First-principles data

compound & symmetry & system & functional & remark & formation energy for EF in the middle of the band gap [eV] \\
\hline
O3-NaRhO2 & - & substitutional holmium on the sodium site, at the chemical potential limit most favorable to the defect & r2SCAN with HSE06 band edges & further charges may be stable & 2.91 \\
monoclinic ordered Ga0.75Al0.25N & Cm, No. 8 & aluminum antisite on the gallium site, lattice site 2a (0 0 0), growth environment most favourable for its incorporation & r2SCAN with HSE06 band edges & - & -0.07 \\
Sr3Al3Ge2SbO14 & P321 & O vacancy, site 2d at 1/3 2/3 0.82, in the growth that favours it most & r2SCAN with HSE06 band edges & further charges may be stable & 0.87 \\
GaAl2N3 & Cm & Si on Ga's site, site 2a at 0 0 0, in the growth that favours it most & r2SCAN with HSE06 band edges & - & -0.38 \\
trigonal Ca2MgO3 & P-3m1, No. 164 & interstitial hydrogen, at the chemical potential limit most favorable to the defect & r2SCAN with HSE06 band edges & - & 1.42 \\
orthorhombic Cd3TeS2 & Fdd2, No. 43 & tellurium antisite on the cadmium site, 16b position, fractional coordinates 0.02, 0.08, 0.51, optimal growth conditions for forming the defect & r2SCAN+rVV10 with HSE06 band edges & - & 1.73 \\
CuPt-ordered Ga0.5Al0.5As & - & interstitial hydrogen, at the chemical potential limit most favorable to the defect & r2SCAN with HSE06 band edges & - & 2.13 \\
α-Si3N4 & P31c, No. 159 & nitrogen antisite on the silicon site, Wyckoff 6c, x = 0.08, y = 0.51, z = 0, in the chemical potential limit that most favors the defect & r2SCAN with HSE06 band edges & further charges may be stable & 9.44 \\
tetragonal Nb2Ir2GaSb & I-42d, No. 122 & niobium vacancy, at the chemical potential limit most favorable to the defect & r2SCAN with HSE06 band edges & - & 3.24 \\
monoclinic ordered CuInSe0.5S1.5 & C2, No. 5 & indium antisite on the copper site, at the chemical potential limit most favorable to the defect & r2SCAN with HSE06 band edges & further charges may be stable & 0.60 \\
monoclinic BaZn2(AsO4)2 & P2_1/c, No. 14 & substitutional silicon on the arsenic site, Wyckoff 4e, fractional coordinates (0.06, 0.09, 0.74), defect formation energy minimized over allowed chemical potentials & r2SCAN with HSE06 band edges & further charges may be stable & 1.03 \\
cubic Hg3Se2Cl2 & I2_13, No. 199 & chlorine vacancy, at the chemical potential limit most favorable to the defect & r2SCAN+rVV10 with HSE06 band edges & - & 0.11 \\
orthorhombic ordered Cd0.5Zn0.5O & Pna2_1, No. 33 & cadmium antisite on the zinc site, at the chemical potential limit most favorable to the defect & r2SCAN with HSE06 band edges & - & 0.43 \\
cubic Mg6ZrO8 & Fm-3m, No. 225 & interstitial hydrogen, at the chemical potential limit most favorable to the defect & r2SCAN with HSE06 band edges & The perfect crystal gains by a distortion that a defect or a carrier set off in another calculation, so it is probably unstable at 0 K, and these numbers are for the undistorted form & 0.57 \\
Cu2Al2Se3S & C2 & F on S's site, in the growth that favours it most & r2SCAN with HSE06 band edges & further charges may be stable & 2.13 \\
orthorhombic Sb2Se3 & Pnma, No. 62 & interstitial hydrogen, at the chemical potential limit most favorable to the defect & r2SCAN+rVV10 with HSE06 band edges & further charges may be stable; The perfect crystal gains by a distortion that a defect or a carrier set off in another calculation, so it is probably unstable at 0 K, and these numbers are for the undistorted form & 0.88 \\